Simulation summary

DFT-HSE06 gives hexagonal BaPdO3 (space group P6_3mc, no. 186) a cell volume V (10 atoms) of 151.2 Å³. PBE+D3(BJ) gives trigonal tellurium (space group P3_221, no. 154) a cell volume V of 96.10 Å³, a number of atoms in the cell of 3 and a volume per atom of 32.03 Å³. DFT-r2SCAN gives cubic LiRu2As (space group Fm-3m, no. 225) a cell volume V of 200.2 Å³, a number of atoms in the cell of 16 and a volume per atom of 12.51 Å³. DFT-PBEsol predicts that orthorhombic Pd7AuGe (space group Imm2, no. 44) has a cell volume V (Z = 2) of 265.7 Å³ and a volume per atom of 14.76 Å³. PET-MAD-S 1.6 (machine-learned potential) gives orthorhombic ordered PbS0.5Se0.5 (space group Fmmm, no. 69) a cell volume V (64 atoms) of 1801 Å³. DFT-PBEsol gives tetragonal Zr8CuNiGa2 (space group P422, no. 89) a cell volume V (12 atoms) of 227.0 Å³. r²SCAN+D4 gives monoclinic C8H8N2O2 (space group C2/c, no. 15) a cell volume V of 709.6 Å³ and a number of atoms in the cell of 80. vdW-DF-cx predicts that trigonal ordered W0.5Mo0.5Se2 (space group P-3m1, no. 164) has a cell volume V of 246.4 Å³, a number of atoms in the cell of 12 and a volume per atom of 20.53 Å³. DFT-HSE06 gives BaMgAsF (space group P4/nmm) a cell volume V of 186.2 Å³ and a number of atoms in the cell of 8. DFT-r2SCAN predicts that Sc3As2 (space group Pnma) has a cell volume V of 411.0 Å³, a number of atoms in the cell of 20 and a volume per atom of 20.55 Å³. DFT-PBEsol gives hexagonal Y2In (space group P6_3/mmc, no. 194) a cell volume V (Z = 2) of 162.6 Å³. PBE+D4 predicts that sphalerite-type cadmium(II) selenide has a cell volume V (Z = 4) of 232.1 Å³ and a volume per atom of 29.01 Å³.